Compound, Method, Conventional cell volume (4 atoms) [Å³]
lonsdaleite germanium, PET-MAD-S 1.6 (machine-learned potential), 92.12